Simulation summary

- Rh3InSnS2 (R-3m): DFT-r2SCAN width of hyperbolic range 0.00 eV, mean interband ε2 from 800 to 2500 nm 26